{"formula": "CsRu2O8", "sg": "#166", "xc": "r²SCAN", "hull distance [meV per atom]": 26, "crystal binding energy relative to isolated atoms [eV/atom]": 4.25, "DOS at EF [per eV per atom]": 0.64, "Sommerfeld constant without mass enhancement [mJ/(mol K²)]": 16.6, "density [g cm⁻³]": 3.73}
{"formula": "Rh5Zn4Al", "sg": "#123", "xc": "r²SCAN", "hull distance [meV per atom]": 1, "crystal binding energy relative to isolated atoms [eV/atom]": 4.28, "DOS at EF [per eV per atom]": 0.38, "Sommerfeld constant without mass enhancement [mJ/(mol K²)]": 8.9, "density [g cm⁻³]": 10.06}
{"formula": "hexagonal La2O3", "sg": "P-3m1", "xc": "r2SCAN, harmonic", "high-to-low edge ratio of the lowest-lying vibrational band gap at the r2SCAN level (1 if no gap opens)": 1, "E_ZPE (r2SCAN) [meV per atom]": 47.0, "phonon entropy at 298 K calculated with r2SCAN [J/(mol K)]": 132.0, "experiment": "standard entropy = 128.1 J/(mol K) (298 K)"}
{"formula": "Y2NbRuSi2", "sg": "#115", "xc": "r²SCAN", "hull distance [meV per atom]": 84, "crystal binding energy relative to isolated atoms [eV/atom]": 5.77, "DOS at EF [per eV per atom]": 0.57, "Sommerfeld constant without mass enhancement [mJ/(mol K²)]": 8.04, "density [g cm⁻³]": 6.01}
{"formula": "FeTaTe4", "sg": "#12", "xc": "r2SCAN+rVV10", "hull distance [meV per atom]": 20, "crystal binding energy relative to isolated atoms [eV/atom]": 4.13, "DOS at EF [per eV per atom]": 0.23, "Sommerfeld constant without mass enhancement [mJ/(mol K²)]": 3.30, "density [g cm⁻³]": 8.07, "ΔEf with SOC [eV/atom]": -0.249, "experiment": "density = 8.427 g/cm³ (α, single crystal, 85 K, single-crystal X-ray diffraction)"}
{"formula": "non-crystalline SiON (38.4 at.% Si, 31.4 at.% O and 30.2 at.% N)", "xc": "r2SCAN+rVV10", "remark": "a learned potential made the glass", "S_vib(300 K) [k_B per atom]": 1.37, "zero-point energy per atom [meV per atom]": 109}
{"formula": "PdInIrO6", "sg": "#163", "xc": "r²SCAN", "hull distance [meV per atom]": 106, "crystal binding energy relative to isolated atoms [eV/atom]": 4.34, "DOS at EF [per eV per atom]": 0.26, "Sommerfeld constant without mass enhancement [mJ/(mol K²)]": 5.40, "density [g cm⁻³]": 8.13, "ΔEf with SOC [eV/atom]": -0.953}
{"formula": "Sc2Ni2Ge", "sg": "#71", "case": "ε_biax = +2% in the (010) plane", "xc": "PBEsol+DMFT", "electronic heat capacity coefficient [mJ/(mol K²)]": 8.975}